Computed values

Task: estimate the DFT-r2SCAN result for orthorhombic Sr3Zn9Al2 (Immm, #71).
Answer: hyperbolic bandwidth 0.00 eV and avg. Im ε_inter for λ from 800 to 2500 nm 54